When Rh4InSn6 (I-42m) is calculated with r²SCAN, the E_hull is 50 meV per atom, the crystal binding energy relative to isolated atoms is 4.37 eV atom⁻¹, the electronic density of states at the Fermi level N(EF) is 0.37 per eV per atom, the bare Sommerfeld coefficient is 9.6 mJ/(mol K²), the volumetric mass density is 8.89 g/cm^3 and the formation energy with SOC is -0.389 eV atom⁻¹.
When V6SiAs (Pm-3) is calculated with r²SCAN, the E_hull is 0.0 meV per atom, the crystal binding energy relative to isolated atoms is 4.97 eV atom⁻¹, the electronic density of states at the Fermi level N(EF) is 1.11 per eV per atom, the bare Sommerfeld coefficient is 21.04 mJ/(mol K²) and the volumetric mass density is 6.56 g/cm^3.
We ran r²SCAN on In4Ir2Sc3 (P-6) and found that its E_hull is 0.0 meV per atom, its crystal binding energy relative to isolated atoms is 4.69 eV atom⁻¹, its electronic density of states at the Fermi level N(EF) is 0.41 per eV per atom, its bare Sommerfeld coefficient is 8.64 mJ/(mol K²), its volumetric mass density is 9.00 g/cm^3 and its formation energy with SOC is -0.699 eV atom⁻¹.
When AlGa2RhSc3Ge2 (Amm2) is calculated with r²SCAN, the E_hull is 0.0 meV per atom, the crystal binding energy relative to isolated atoms is 4.72 eV atom⁻¹, the electronic density of states at the Fermi level N(EF) is 0.28 per eV per atom, the bare Sommerfeld coefficient is 5.94 mJ/(mol K²) and the volumetric mass density is 5.88 g/cm^3.